Compound  Symmetry  Method  Result
In₃BN₄  P4̄3m  PET-OMAD-S (machine-learned potential)  cell volume V (Z = 1) 99.28 Å³
intermetallic Li₂MgAl  F4̄3m  DFT-r2SCAN  cell volume V (16 atoms) 291.5 Å³; volume per atom 18.22 Å³
Mg2GeO4  Fd-3m  rigid-ion Morse (force field)  cell volume V (Z = 8) 580.6 Å³
barium zirconium oxide BaZrO₃  Imma  DFT-PBEsol  cell volume V 291.9 Å³; number of atoms in the cell 20
Ag16Cu8RuO4(PO4)7  P1  DFT-r2SCAN  cell volume V 821.8 Å³; number of atoms in the cell 64; volume per atom 12.84 Å³
TaTi₂Si₂C₅  P3m1  AM05  cell volume V (10 atoms) 120.5 Å³
indium iron aluminum oxide In₂FeAlO₆  C2/m  DFT-PBEsol  cell volume V 205.0 Å³; number of formula units Z 2
intermetallic TaGa  P4/mmm  DFT-r2SCAN  cell volume V (2 atoms) 32.54 Å³; volume per atom 16.27 Å³
intermetallic Zr₂Au  I4/mmm  DFT-r2SCAN  cell volume V (Z = 2) 126.8 Å³; volume per atom 21.14 Å³
Ti3SiC2  P63/mmc  HSE06+D3  cell volume V 136.0 Å³; number of formula units Z 2
ZnNi3S4  Pm-3n  r2SCAN+rVV10  cell volume V 240.6 Å³; number of formula units Z 2
LaNi₂GeP  I4mm  DFT-r2SCAN  cell volume V 163.4 Å³; number of formula units Z 2
V₂TeSe₆  P3̄1m  BEEF-vdW  cell volume V (9 atoms) 218.8 Å³
O'-form P₂O₅  -  r2SCAN+rVV10  cell volume V (Z = 4) 317.0 Å³; volume per atom 11.32 Å³
silver beryllium tin telluride Ag₂BeSnTe₄  I4̄2m  r2SCAN+rVV10  cell volume V 477.0 Å³; number of atoms in the cell 16
KBePO₄  P6₃  DFT-PBE  cell volume V 178.8 Å³; number of atoms in the cell 14
Sn₅GeC₄  Cm  DFT-r2SCAN  cell volume V 358.6 Å³; number of formula units Z 2; volume per atom 17.93 Å³
calcium zinc nitride Ca₃ZnN  Pm3̄m  DFT-HSE06  cell volume V (Z = 1) 117.1 Å³
intermetallic HfZrCu₂Ga₂  Pmc2₁  DFT-r2SCAN  cell volume V 193.4 Å³; number of atoms in the cell 12
bct Sn  I4/mmm  TPSS  cell volume V 53.88 Å³; number of atoms in the cell 2
hexagonal close-packed Pb  -  MEAM (force field)  cell volume V (2 atoms) 60.67 Å³
B₄NAs₃  Amm2  GFN1-xTB (tight binding)  cell volume V (16 atoms) 181.5 Å³
molybdenum tungsten boride MoWB  Cmcm  optB86b-vdW  cell volume V (12 atoms) 146.4 Å³; volume per atom 12.20 Å³
zinc-blende GaN  -  r2SCAN+rVV10  cell volume V (Z = 4) 90.93 Å³; volume per atom 11.37 Å³